- C15 YIr$_{2}$ (Fd-3m): vdW-DF-cx volume of the unit cell 422.6 Å³, number of atoms in the cell 24, volume per atom 17.61 Å³